Calculated properties

When tetragonal ordered CdS0.5Se0.5(110) (I41/amd) (5.9 Å thick layer) is calculated with r2SCAN+SOC, the work function is 5.01 eV. When trigonal Hf2ZrC3(10-12) (P-3m1) (top layer Hf2ZrC3, then Hf2ZrC3) is calculated with r2SCAN, the work function is 4.10 eV. We ran HSE12s on the (110) surface of Fe3Co2Pt4Ni (Pmm2) (6.4 Å film) and found that its work function is 4.68 eV. When the (100) surface of MoPt4 (I4/m) (6.2 Å film) is calculated with PBEsol, the work function is 5.37 eV. We ran r2SCAN on tetragonal ScTaGe(100) (P4/nmm) (top layer ScTaGe, then ScTaGe) and found that its work function is 3.77 eV. We ran r2SCAN on β-diniobium carbide(10-10) (top layer a half-occupied layer of Nb2C, then Nb2C) and found that its work function is 3.28 eV. When a thin (010)-oriented layer of Ta3Al (slab thickness of about 10 Å, indexed in the ordered cell, Al atoms nearest the surface replaced with In) is calculated with TM, the work function is 4.67 eV. We ran r2SCAN on Cr3Si-type trimolybdenum silicide(100) (top layer Mo2Si, then Mo) and found that its work function is 4.59 eV. When FeSi-type RhSn(100) (top layer RhSn, then Sn) is calculated with r2SCAN, the work function is 4.44 eV. When tetragonal La4In2O(001) (I4/mmm) is calculated with PBEsol, the work function is 2.73 eV. We ran r2SCAN on trigonal SrYZn2Ga2(11-20) (P-3m1) (8.9 Å thick layer) and found that its work function is 3.57 eV. When a thin (110)-oriented layer of Fe2PtAu (about 8 Å thick, with copper in place of the outermost gold) is calculated with r2SCAN, the work function is 4.65 eV. When tetragonal Hf4Mn(110) (I4/m) (10.9 Å thick layer) is calculated with HSE06, the work function is 3.75 eV. When tetragonal Hf2NiAg3(110) (P4mm) (9.7 Å thick layer) is calculated with PBEsol, the work function is 4.48 eV. We ran r2SCAN on CaBe2Ge2-type PrIr2Si2(103) and found that its work function is 4.12 eV. We ran r2SCAN on trigonal Cr2BeSi3(11-20) (P3112) and found that its work function is 4.47 eV. When the (110) surface of TiTaNb2N4 (P4mm) (6.5 Å film) is calculated with r2SCAN, the work function is 2.67 eV. When tetragonal V8Au(100) (I4/mmm) (13.3 Å thick layer) is calculated with HSE06 (remark: doubtful: a missing or small moment may come from starting with too little spin, or none), the work function is 3.77 eV. We ran r2SCAN on orthorhombic SrCaCuGeSi2(111) (Fmmm) (top layer GeSi, then SrCa) and found that its work function is 3.74 eV. When the (10-2) surface of LaAg3Au (P21/m) is calculated with r2SCAN, the work function is 3.61 eV. We ran r2SCAN on β-V4As3(20-1) (top layer V, then VAs) and found that its work function is 3.58 eV. When Heusler NbCo2Al(110) (Fm-3m) (4.2 Å thick layer) is calculated with PBEsol, the work function is 4.44 eV. We ran r2SCAN on the (111) surface of Li2PtIn (F-43m) (ending in half a plane of Li over Li and Pt) and found that its work function is 2.82 eV. We ran r2SCAN on tetragonal MnPt8(100) (I4/mmm) (top layer 3 Pt, then 3 Pt) and found that its work function is 5.40 eV. When tetragonal YZn12(100) (I4/mmm) (top layer YZn4, then Zn) is calculated with r2SCAN, the work function is 4.34 eV. We ran r2SCAN on orthorhombic Ho2CuGe6(011) (Amm2) (top layer Ge, then Ho, Ge and Ge) and found that its work function is 4.07 eV. When monoclinic CaTbFeCoSi4(201) (P21/m) is calculated with r2SCAN, the work function is 3.70 eV. When tetragonal AgCu5Zn4(101) (P4/mmm) (11.4 Å thick layer) is calculated with r2SCAN, the work function is 4.22 eV. When hexagonal Au3Ag2Sn3(11-20) (P63/mcm) (8.2 Å thick layer) is calculated with WC (remark: doubtful: the cells may differ in a second way, such as a distortion that only some of them made, so their differences needn't come from the stated change), the work function is 4.44 eV. When orthorhombic LaCu4Al(100) (Cmmm) is calculated with r2SCAN, the work function is 3.71 eV. When tetragonal CaAg4(101) (I4/m) (top layer a half-occupied layer of Ag, then Ag and Ag) is calculated with r2SCAN, the work function is 4.07 eV. We ran r2SCAN on the (111) surface of CaV3Sb4 (Fmmm) (ending in VSb over Sb) and found that its work function is 3.71 eV.